| Formula | Symmetry | Functional | Result |
|---|---|---|---|
| K2CuFeF6 | I4/mmm, #139 | r²SCAN | magnetic moment 0.00 μB/formula unit |
| IrCo3 | Imm2, #44 | HSE06 | net magnetic moment 6.76 μB/formula unit |
| Li2FeO3 | Cc, #9 | HSE06 | magnetic moment 0.00 μB per formula unit |
| Ti2MnCo3 | P-3m1, #164 | r²SCAN | net magnetic moment 5.96 μB per formula unit |